Simulation summary

r²SCAN run on BaCuGa2Si (space group Imm2) finished: interband imaginary permittivity ε″ at 0.5 eV = 43, interband imaginary permittivity ε″ at 0.75 eV = 34, interband imaginary permittivity ε″ at 1 eV = 19, interband imaginary permittivity ε″ at 1.25 eV = 18, interband imaginary permittivity ε″ at 1.5 eV = 19, interband imaginary permittivity ε″ at 2 eV = 20
r²SCAN run on Y2RuAu (space group P4/mmm) finished: interband imaginary permittivity ε″ at 3 eV = 9.2, interband imaginary permittivity ε″ at 5 eV = 7.4
r²SCAN run on hexagonal hafnium indium aluminum carbide Hf4InAlC2 (space group P-6m2, hexagonal) finished: interband imaginary permittivity ε″ at 0.5 eV = 19, interband imaginary permittivity ε″ at 0.75 eV = 21, interband imaginary permittivity ε″ at 1 eV = 21, interband imaginary permittivity ε″ at 1.25 eV = 17, interband imaginary permittivity ε″ at 1.5 eV = 18, interband imaginary permittivity ε″ at 2 eV = 18
r²SCAN run on orthorhombic lanthanum aluminum silicide La12AlSi5 (space group Immm, orthorhombic) finished: interband imaginary permittivity ε″ at 3 eV = 12, interband imaginary permittivity ε″ at 5 eV = 6.7
r²SCAN run on rhombohedral PrAu3Al7 intermetallic (space group R-3c, rhombohedral) finished: interband imaginary permittivity ε″ at 0.5 eV = 22, interband imaginary permittivity ε″ at 0.75 eV = 19, interband imaginary permittivity ε″ at 1 eV = 29, interband imaginary permittivity ε″ at 1.25 eV = 32, interband imaginary permittivity ε″ at 1.5 eV = 30, interband imaginary permittivity ε″ at 2 eV = 31
r²SCAN run on orthorhombic Mg8GaAl2 intermetallic (space group Immm, orthorhombic) finished: interband imaginary permittivity ε″ at 3 eV = 7.7, interband imaginary permittivity ε″ at 5 eV = 1.2
r²SCAN run on monoclinic SrMgAu11 intermetallic (space group C2/m, monoclinic) finished: interband imaginary permittivity ε″ at 0.5 eV = 76, interband imaginary permittivity ε″ at 0.75 eV = 53, interband imaginary permittivity ε″ at 1 eV = 47, interband imaginary permittivity ε″ at 1.25 eV = 37, interband imaginary permittivity ε″ at 1.5 eV = 25, interband imaginary permittivity ε″ at 2 eV = 12
r²SCAN run on trigonal Nb2Ru4Zn3 intermetallic (space group P-3m1, trigonal) finished: interband imaginary permittivity ε″ at 3 eV = 27, interband imaginary permittivity ε″ at 5 eV = 10
r²SCAN run on cubic YNi4Al intermetallic (space group F-43m, cubic) finished: interband imaginary permittivity ε″ at 0.5 eV = 137, interband imaginary permittivity ε″ at 0.75 eV = 53, interband imaginary permittivity ε″ at 1 eV = 50, interband imaginary permittivity ε″ at 1.25 eV = 40, interband imaginary permittivity ε″ at 1.5 eV = 32, interband imaginary permittivity ε″ at 2 eV = 12
r²SCAN run on CaMg4Si3 (space group P4/mmm) finished: interband imaginary permittivity ε″ at 3 eV = 23, interband imaginary permittivity ε″ at 5 eV = 6.7
r²SCAN run on tetragonal CuIn2Ga8 intermetallic (space group P4/mmm, tetragonal) finished: interband imaginary permittivity ε″ at 3 eV = 7.9, interband imaginary permittivity ε″ at 5 eV = 2.4
r²SCAN run on TiNiZnIn (space group F-43m) finished: interband imaginary permittivity ε″ at 3 eV = 15, interband imaginary permittivity ε″ at 5 eV = 11
r²SCAN run on cubic CrMnIrGa intermetallic (space group F-43m, cubic) finished: interband imaginary permittivity ε″ at 3 eV = 15, interband imaginary permittivity ε″ at 5 eV = 10
r²SCAN run on orthorhombic MoPt2GeSi2 (space group Pmc21, orthorhombic) finished: interband imaginary permittivity ε″ at 3 eV = 16, interband imaginary permittivity ε″ at 5 eV = 14
r²SCAN run on Ru2AlSi (space group P4/mmm) finished: interband imaginary permittivity ε″ at 0.5 eV = 17, interband imaginary permittivity ε″ at 0.75 eV = 4.4, interband imaginary permittivity ε″ at 1 eV = 2.2, interband imaginary permittivity ε″ at 1.25 eV = 1.5, interband imaginary permittivity ε″ at 1.5 eV = 1.2, interband imaginary permittivity ε″ at 2 eV = 3.6
r²SCAN run on cubic palladium telluride Pd7Te (space group Fm-3m, cubic) finished: interband imaginary permittivity ε″ at 0.5 eV = 77, interband imaginary permittivity ε″ at 0.75 eV = 56, interband imaginary permittivity ε″ at 1 eV = 61, interband imaginary permittivity ε″ at 1.25 eV = 50, interband imaginary permittivity ε″ at 1.5 eV = 37, interband imaginary permittivity ε″ at 2 eV = 24